Calculated properties

compound; symmetry; theory; magnetic moment [Bohr magnetons per atom]
NaC3; P-3m1; r2SCAN+rVV10; 0.00